formula & symmetry & theory & remark & formation enthalpy [eV per atom] & experiment \\
\hline
Y4InTe2 & Cmcm & r2SCAN+rVV10 & - & -1.02 & - \\
Pd₂PtAl & P4/mmm, No. 123 & r2SCAN+SOC & - & -0.58 & - \\
KPS₃ & Immm, No. 71 & r2SCAN & - & -0.82 & - \\
YNi₅Si₃ & Pnma, No. 62 & r2SCAN & - & -0.71 & - \\
Na2MoO4 & Fd-3m & revPBE & - & -1.99 & formation enthalpy = -364 kcal/mol (298 K) \\
ScRhGa & Pnma, No. 62 & r2SCAN & doubtful: it includes the strain energy of another functional's geometry & -0.93 & - \\
Sc₂ZrO & Cmmm, No. 65 & r2SCAN & - & -1.60 & - \\
Cu₃Pb₃Se₅Te & P3m1, No. 156 & r2SCAN & - & -0.26 & - \\
C₁₀H₁₈O₇ & P2₁, No. 4 & r2SCAN+rVV10 & - & -0.48 & - \\
La₂PdPtGa₄Al₈ & I4/mmm, No. 139 & PBEsol+SOC & - & -0.67 & - \\
Ca₂CrVO₆ & P2₁/c, No. 14 & r2SCAN+U & - & -2.86 & - \\
CsBa2SnS4Cl & P21/c & r2SCAN+rVV10, corrected for spin-orbit coupling & - & -1.86 & - \\